First-principles data

crystal  symmetry  theory  result
Ba4P2S  Pnma, #62  r2SCAN+rVV10  volume of the unit cell 981.1 Å³; number of atoms in the cell 28
CdSe2Zn  P-4m2, #115  PBEsol  volume of the unit cell 100.4 Å³; number of formula units Z 1
CsF4Hg  C2/c, #15  r²SCAN  volume of the unit cell (24 atoms) 487.7 Å³
Au2BaP2Sr  P-3m1, #164  vdW-DF2  volume of the unit cell 162.6 Å³; number of formula units Z 1
Br2I4NbRb2  I4/mmm, #139  r²SCAN  volume of the unit cell (18 atoms) 712.1 Å³
AlCoLa2O6  R-3, #148  r²SCAN  volume of the unit cell (hexagonal axes) 327.3 Å³; number of atoms in the cell 30
Ag3LiSe4Ti  P-43m, #215  LDA+U  volume of the unit cell 211.8 Å³; number of formula units Z 1
CuTiV2  F-43m, #216  SevenNet-0 (machine-learned potential)  volume of the unit cell 221.3 Å³; number of formula units Z 4
mercuric fluoride  P6_3mc, #186  PBE  volume of the unit cell (6 atoms) 95.58 Å³
SnGe4O9  C2  MACE-MPA-0 (machine-learned potential)  volume of the unit cell 372.1 Å³; number of formula units Z 2
Rh8Ni  I4/mmm  PBEsol  volume of the unit cell (Z = 2) 237.8 Å³; volume per atom 13.21 Å³
BiF6Sr  C222, #21  r²SCAN  volume of the unit cell (32 atoms) 479.7 Å³; volume per atom 14.99 Å³
C2Nb3P2Ti  P3m1, #156  vdW-DF3-opt1  volume of the unit cell (Z = 1) 105.5 Å³
Cu2InSe2S  Cc  PET-OMat-S (machine-learned potential)  volume of the unit cell (24 atoms) 538.3 Å³
Sr2NiSi3  Pmm2  r²SCAN  volume of the unit cell (6 atoms) 133.0 Å³
GeS2Sn  Pmc2_1, #26  LDA  volume of the unit cell 168.9 Å³; number of formula units Z 2; volume per atom 21.11 Å³
CoGe2Sc3Sn3  P-62m, #189  r²SCAN  volume of the unit cell 176.9 Å³; number of atoms in the cell 9
AuCuHgS4Sn  I-4, #82  r²SCAN  volume of the unit cell 363.6 Å³; number of atoms in the cell 16
MoNbTi  P3m1, #156  PET-OMAD-S (machine-learned potential)  volume of the unit cell (3 atoms) 48.55 Å³
Bi4Ca4Cl3IO8  Cm, #8  r²SCAN  volume of the unit cell (40 atoms) 792.3 Å³; volume per atom 19.81 Å³
Ba3Sr3Zn4  Amm2, #38  r²SCAN  volume of the unit cell (20 atoms) 757.2 Å³
CaFeSiO5  C2/c  r2SCAN+U  volume of the unit cell 355.2 Å³; number of formula units Z 4
V5CrSi2  P-4m2  r²SCAN  volume of the unit cell 100.2 Å³; number of formula units Z 1
Hf4Ru3Zn  P4/mmm, #123  PBEsol  volume of the unit cell 133.8 Å³; number of formula units Z 1; volume per atom 16.72 Å³